First-principles data

Compound  Space group  System  Theory  Mean atomic volume [Å^3/atom]
Hf2Cu2Sn  P4/mbm, #127  -  DFT (r2SCAN)  17.6
Nb2MoCo  P4/mmm, #123  +1.2% uniaxial deformation along [001]  SevenNet-l3i5 (machine-learned potential)  16.1